Simulation summary

Within DFT (PBE), PbSi$_5$N$_8$ (No. 82) is found to have a unit cell volume (Z = 2) of 305.3 Å³.
LaMgNi (No. 51) was studied in DFT (r2SCAN), where its unit cell volume (Z = 6) equals 406.8 Å³ and its volume per atom equals 22.60 Å³.
Y$_3$C$_2$ (No. 166) was studied in DFT (PBEsol), where its unit cell volume (hexagonal axes) equals 309.7 Å³ and its number of atoms in the cell equals 15.
Within SevenNet-l3i5 (machine-learned potential), HfPtNiAl (No. 216) is found to have a unit cell volume (16 atoms) of 249.7 Å³ and a volume per atom of 15.60 Å³.
AuAg$_5$ (No. 6) was studied in EAM (force field), where its unit cell volume equals 102.4 Å³, its number of atoms in the cell equals 6 and its volume per atom equals 17.06 Å³.
Ba6NaCd2In3 (Immm) was studied in DFT (PBEsol), where its unit cell volume (Z = 2) equals 886.8 Å³.
HgGe$_2$Sn$_2$Te$_5$ (No. 44) was studied in HISS, where its unit cell volume (Z = 2) equals 590.6 Å³ and its volume per atom equals 29.53 Å³.
Co2Ni5Pd (Pm) was studied in DFT (PBEsol), where its unit cell volume equals 87.88 Å³, its number of formula units Z equals 1 and its volume per atom equals 10.99 Å³.
HfMoSi (No. 189) was studied in MACE-MPA-0 (machine-learned potential), where its unit cell volume (9 atoms) equals 147.6 Å³.
Within SCAN+rVV10, Ni$_2$Sn (No. 129) is found to have a unit cell volume of 83.53 Å³ and a number of atoms in the cell of 6.
Na$_4$Ni$_3$InO$_8$ (No. 12) was studied in DFT (r2SCAN), where its unit cell volume equals 333.8 Å³ and its number of formula units Z equals 2.
Within DFT (PBEsol), SnS (I4/m) is found to have a unit cell volume of 458.0 Å³ and a number of formula units Z of 8.
Within PET-MAD-S 1.6 (machine-learned potential), Ba2Zn2AsSbF2 (P4mm) is found to have a unit cell volume (8 atoms) of 182.2 Å³.
Within DFT (r2SCAN), YGaN$_2$ (No. 156) is found to have a unit cell volume of 59.38 Å³, a number of atoms in the cell of 4 and a volume per atom of 14.84 Å³.
NaZnGe (No. 129) was studied in DFT (r2SCAN), where its unit cell volume (6 atoms) equals 120.7 Å³.
Within hybrid DFT (HSE06), Zr$_4$In$_3$ (No. 191) is found to have a unit cell volume of 154.4 Å³ and a number of atoms in the cell of 7.
Within DFT (r2SCAN), KAg$_2$PS$_4$ (No. 121) is found to have a unit cell volume of 361.5 Å³, a number of formula units Z of 2 and a volume per atom of 22.59 Å³.
Within DFT (PBE), Ge$_3$Sn$_3$N$_8$ (No. 6) is found to have a unit cell volume of 204.9 Å³ and a number of formula units Z of 1.
PtCuAl$_4$ (No. 97) was studied in MACE-MPA-0 (machine-learned potential), where its unit cell volume equals 187.3 Å³ and its number of atoms in the cell equals 12.
Within PET-OMAD-S (machine-learned potential), La$_2$Hg (No. 194) (remark: doubtful: it relaxed to a cell whose proportions differ from the given one's by over 8%) is found to have a unit cell volume (6 atoms) of 178.7 Å³ and a volume per atom of 29.78 Å³.
Within r²SCAN+rVV10, CuAlBr4 (P-42c) is found to have a unit cell volume of 333.6 Å³, a number of formula units Z of 2 and a volume per atom of 27.80 Å³.
Within DFT (r2SCAN), TiMo (No. 65) is found to have a unit cell volume of 191.2 Å³ and a number of formula units Z of 6.
Within DFT (r2SCAN), SrMg$_2$ (No. 227) is found to have a unit cell volume of 755.0 Å³ and a number of formula units Z of 8.
Within r²SCANh, RaSr$_3$Zr$_4$O$_{12}$ (No. 107) is found to have a unit cell volume (40 atoms) of 573.6 Å³.
Within MS1, TaZnGa$_2$ (No. 123) is found to have a unit cell volume (4 atoms) of 60.83 Å³.
ScRuRhAl (No. 216) was studied in DFT (r2SCAN), where its unit cell volume equals 236.3 Å³ and its number of atoms in the cell equals 16.
SnPtSe4 (P-3m1) was studied in PBE+D3(BJ), where its unit cell volume (Z = 2) equals 270.7 Å³ and its volume per atom equals 22.56 Å³.
Within PET-OMAD-S (machine-learned potential), KHg$_2$AlS$_4$ (No. 23) is found to have a unit cell volume of 403.3 Å³ and a number of formula units Z of 2.
Within rev-vdW-DF2, MoReSe$_4$ (No. 187) is found to have a unit cell volume of 124.0 Å³, a number of formula units Z of 1 and a volume per atom of 20.67 Å³.
IrPdGe (P4/nmm) was studied in PET-MAD-S 1.6 (machine-learned potential), where its unit cell volume (Z = 2) equals 94.27 Å³.
Mg2Cu (Fddd) was studied in vdW-DF2, where its unit cell volume (Z = 16) equals 908.6 Å³ and its volume per atom equals 18.93 Å³.
Within optB88-vdW, CaMg$_2$I$_3$Br$_3$ (No. 157) is found to have a unit cell volume of 292.9 Å³ and a number of formula units Z of 1.